First-principles data

Within r²SCAN+rVV10, trigonal Sb3C16F9 (P3, #143) is found to have a cell volume V of 374.1 Å³ and a number of atoms in the cell of 28.